First-principles data

| crystal | symmetry | system | experiment | functional | remark | result |
|---|---|---|---|---|---|---|
| Li2AcRhH8 | P-3m1 | - | - | HSE06 hybrid DFT | - | calculated E_g^dir 3.33 eV; calculated band gap with SOC 2.90 eV; calculated lowest direct energy gap with spin–orbit effects 3.26 eV |
| TaWSSe3 | P-3m1 | - | - | SCAN+rVV10 | - | mean density of states in a window of roughly ±0.4 eV centred on E_F 0.317 states/eV per atom |
| GeO2 | C222_1 | - | GeO2 (rutile, P42/mnm): bulk modulus 265 GPa | r2SCAN meta-GGA | - | slope of E_g versus pressure 53.4 meV/GPa; calculated volume deformation potential of the band gap a_V -1.20 eV; calculated logarithmic volume derivative of the minimum direct bandgap -0.79 eV; bulk modulus −V(∂P/∂V) 22.5 GPa |
| ZrCoGa5 | P4/mmm | - | - | r2SCAN meta-GGA | - | unscreened Drude plasma energy 5.05 eV; minimum unscreened plasma energy over polarizations 3.31 eV; lowest bulk plasmon energy 15.35 eV; α_s (opaque sample) 44 %; VLT (10 nm film) 23 %; bandwidth of hyperbolic dispersion 0.00 eV |
| TmCoGa5 | P4/mmm | - | - | r2SCAN meta-GGA | - | dip position in the reflection spectrum 620 nm; reflectivity at the dip 51 % |
| Os2Ge3 | Pbcn | - | - | r2SCAN meta-GGA | - | average Bader charge of Os -0.54 e; average Bader charge of Ge 0.36 e |
| Ca3Pt2As4 | C2/m | - | - | r2SCAN meta-GGA | - | L* 70; a* value 0.00; yellowness (b*) 1; CIELAB chroma C* 1 |
| scheelite-type YVO4 | I41/a | - | YVO4 (I41/amd): density 4.22 g/cm³ (298 K) | r2SCAN meta-GGA | - | energy above the ground-state hull 24 meV per atom; cohesive energy 6.63 eV per atom; mass per unit volume 4.78 g/cm^3 |
| AgPuF5 | C2/c | - | - | HSE06 hybrid DFT | - | calculated bandgap energy 2.88 eV |
| amorphous Mg0.6La0.4O1.2 on GaN | - | - | - | r2SCAN with hybrid band edges | a learned potential made the glass | hole tunneling barrier 0.96 eV |
| TiRhIr6 | Fm-3m | - | - | r2SCAN meta-GGA | - | modulus of rigidity (G) 213 GPa; elastic modulus 528 GPa; Poisson's ratio 0.24; mass per unit volume 19.1 g/cm^3; bulk modulus −V(∂P/∂V) 336 GPa; elastic anisotropy index Aᵁ 0.30 |
| PrSbO4 | P21/c | at 300 K | - | r2SCAN meta-GGA | - | median group velocity of heat-carrying phonons along the direction of lowest thermal conductivity 2.3 km/s; median heat-carrier lifetime in the least thermally conductive direction 7.7 ps |